[HSE06] Ag3Sb11 [Cm]: electron effective mass m* = 0.25 m0
[r2SCAN] wurtz-stannite Li2CdGeS4: electron effective mass m* = 0.31 m0
[r2SCAN] Cs2SrAs2O7 [C2/c]: electron effective mass m* = 0.48 m0
[r²SCAN+U+rVV10] KMgVCl6 [C2/c]: electron effective mass m* = 12.00 m0
[r2SCAN] Cs2CrTe3O12 [R-3m]: electron effective mass m* = 1.90 m0
[r2SCAN] Cs2KPuO5 [Immm]: electron effective mass m* = 5.50 m0
[r²SCAN+rVV10] MgSnAsP [I212121]: electron effective mass m* = 0.14 m0
[r²SCAN+U] Ni3TeO6 [P21/c]: electron effective mass m* = 0.38 m0
[r²SCAN+rVV10] SrTeO3 [R-3]: electron effective mass m* = 1.70 m0
[HLE17] Ag2HgSnS2Se2 [C2]: electron effective mass m* = 0.11 m0
[r²SCAN+rVV10] Cs2LiTmBr6 [Fm-3m]: electron effective mass m* = 1.30 m0
[LDA] KScCdF6 [P312]: electron effective mass m* = 0.69 m0
[r²SCAN+U+rVV10] KVBr4 [P-1]: electron effective mass m* = 11.00 m0
[r2SCAN] CaSn(PO4)2 [C2/m]: electron effective mass m* = 0.70 m0
[r²SCAN+D3(BJ)] CaTiV2O8 [I-4m2]: electron effective mass m* = 1.12 m0
[r2SCAN] Hg2MgZn3S4Se2 [Pm]: electron effective mass m* = 0.11 m0